zincblende InP by hybrid DFT (HSE06) -> cell volume V (Z = 4) 205.6 Å³